We ran PBEsol on beta-HgS (space group F-43m) and found that its heat capacity at constant pressure (300 K) is 47.00 J/(mol K) and its third-law entropy at 298.15 K is 87.50 J/(mol K). In experiments on HgS (F-43m), the heat capacity is 48.8 J/(mol K) (sphalerite, 300 K) and the standard entropy is 83.3 J/(mol K) (β (metacinnabar, zincblende), 298 K).